First-principles data

SrAl2I8 (space group P2/c) by r2SCAN+rVV10 => magnetic moment 0.00 μB/formula unit
Gd3FeAl5 (space group #164) by DFT (r2SCAN) => magnetic moment 20.27 μB/formula unit
Lu2ScCr6N9 (space group #148) by hybrid DFT (HSE06) => magnetic moment 0.00 μB/formula unit
Ra5Ba3Te8I8 (space group #8) by DFT (r2SCAN) => magnetic moment 0.00 μB/formula unit
LaZn11 (space group #141) by DFT (r2SCAN) => magnetic moment 0.00 μB/formula unit
Fe5O3F7 (space group #1) by r2SCAN+U => magnetic moment 0.00 μB/formula unit
nickel monosulfide (space group #216) by DFT (r2SCAN) => magnetic moment 0.00 μB/formula unit
NaTaO2(SO4) (space group I4/mcm) by DFT (r2SCAN) => magnetic moment 0.00 μB/formula unit
LiGdHg6Cd4Te4Se8 (space group #1) by r2SCAN+rVV10 (remark: the magnetic order is undecided) => magnetic moment 7.00 μB/formula unit
kawazulite (Bi2Te2Se) by rev-vdW-DF2 => magnetic moment 0.00 μB/formula unit
Fe6CoPd5 (space group Immm) by DFT (PBEsol) => magnetic moment 20.19 μB/formula unit
Mg4CdS5 (space group #119) by DFT (r2SCAN) => magnetic moment 0.00 μB/formula unit